Calculated properties

Ba₄YbRu₃O₁₂ [No. 8], at 600 kelvin by r2SCAN -> lattice thermal conductivity within one 100 nm grain (a) 1.1 W/(m K), lattice thermal conductivity within one 100 nm grain (b) 1.1 W/(m K), lattice thermal conductivity within one 100 nm grain (c) 1.2 W/(m K)
Mn₄Al₄Si₃ [No. 139] by r2SCAN -> largest atomic moment 1.82 μB, magnetisation 0.00 T, size of the spin polarisation at Fermi level 0.00 %
HfMn6Al6 [Imm2] by r2SCAN -> electrons per atom (filled shells, Hf 5d) 3.2, band centre from the Fermi level (filled shells, Hf 5d) -2.33 eV, electrons per atom (filled shells, Mn 3d) 5.8, band centre from the Fermi level (filled shells, Mn 3d) -2.74 eV, electrons per atom (filled shells, Al 3p) 2.4, band centre from the Fermi level (filled shells, Al 3p) -3.48 eV
KAgReCl₆ [No. 163] by r2SCAN+rVV10 -> mean electron mass 9.00 electron masses
TaCuZn₂ [No. 99] by r2SCAN -> unscreened plasma energy of free electrons 6.21 eV, least unscreened plasma energy over polarisations 5.14 eV, lowest plasmon 16.04 eV, sunlight absorbed by an opaque piece 40 %, daylight through a 10 nm film 28 %, width of hyperbolic range 0.00 eV
Cs₂PtHg [No. 164] by r2SCAN -> volume 41 Å³ per atom
MgAl2TiO6 [R3], Ti on Al's site, site 3a at 0 0 0.21 by r2SCAN with HSE06 band edges -> zero phonon line (hole capture at charge 0) 4.14 eV, relaxation energy (hole capture at charge 0) 0.66 eV, mean phonon energy (hole capture at charge 0) 87 meV, lower bound on the Huang Rhys factor (hole capture at charge 0) 7.7, classical barrier to nonradiative capture (hole capture at charge 0) 4.58 eV, emission peak if radiative (hole capture at charge 0) 3.48 eV
SrCa2LaIn4 [R-3m] by r2SCAN -> bulk modulus 39 GPa
Gd₂GeI₂ [No. 164], at 600 kelvin by r2SCAN+rVV10 -> lattice thermal conductivity (a) 3.4 W/(m K), lattice thermal conductivity (b) 3.4 W/(m K), lattice thermal conductivity (c) 0.43 W/(m K)
Ta₂S₃ [No. 11] by HSE06 -> calculated band gap with spin-orbit coupling 0.00 eV
Na2CdI4 [I-42m] by PET-OMat-S (machine-learned potential) -> energy of formation -1.1 eV per atom
Y2(CO3)3 [I213], Co on Y's site, in the growth that favours it most by r2SCAN with HSE06 band edges (remark: further charges may be stable) -> formation energy with Fermi level at valence band top (charge 0) 1.61 eV, formation energy with Fermi level at valence band top (charge -1) 4.33 eV